- CuAl5Se8 (C2): r²SCAN one-dimensional root-mean-square displacement of aluminum at 0 K 5.2 pm, one-dimensional root-mean-square displacement of aluminum at 300 K 9.8 pm, one-dimensional root-mean-square displacement of copper at 0 K 5.4 pm, one-dimensional root-mean-square displacement of copper at 300 K 13.1 pm, one-dimensional root-mean-square displacement of selenium at 0 K 4.4 pm, one-dimensional root-mean-square displacement of selenium at 300 K 9.9 pm
- CdIn2SiAs4 (I-42m): r²SCAN one-dimensional root-mean-square displacement of indium at 0 K 4.2 pm, one-dimensional root-mean-square displacement of indium at 300 K 10.8 pm
- GaAlSb2 (I-42d): r²SCAN one-dimensional root-mean-square displacement of aluminum at 0 K 5.4 pm, one-dimensional root-mean-square displacement of aluminum at 300 K 10.3 pm, one-dimensional root-mean-square displacement of gallium at 0 K 4.5 pm, one-dimensional root-mean-square displacement of gallium at 300 K 10.4 pm, one-dimensional root-mean-square displacement of antimony at 0 K 3.9 pm, one-dimensional root-mean-square displacement of antimony at 300 K 9.6 pm
- Sb2AsS2 (C2/m): r²SCAN one-dimensional root-mean-square displacement of sulfur at 0 K 5.5 pm, one-dimensional root-mean-square displacement of sulfur at 300 K 11.2 pm, one-dimensional root-mean-square displacement of arsenic at 0 K 4.4 pm, one-dimensional root-mean-square displacement of arsenic at 300 K 10.7 pm, one-dimensional root-mean-square displacement of antimony at 0 K 4.4 pm, one-dimensional root-mean-square displacement of antimony at 300 K 12.8 pm
- MgTe (F-43m): r²SCAN one-dimensional root-mean-square displacement of magnesium at 0 K 6.3 pm, one-dimensional root-mean-square displacement of magnesium at 300 K 14.6 pm, one-dimensional root-mean-square displacement of tellurium at 0 K 4.5 pm, one-dimensional root-mean-square displacement of tellurium at 300 K 13.5 pm